Computed values

Crystal; Symmetry; Method; Unit cell volume (hexagonal axes, Z = 3) [Å³]; Volume per atom [Å³]
Be3ZnS2Te2; R3m; MACE-MPA-0 (machine-learned potential); 486.3; 20.26